First-principles data

We ran Meep, on r2SCAN with the gap of HSE06 on NaCa₃Gd₄Ti₃Ta₄NbO₂₈ (space group P2/m) and found that its polarization extinction ratio (PER) of the wire grid at 193 nm is 43.4 dB and its wire-grid polarizer transmittance at 193 nm is 27 %.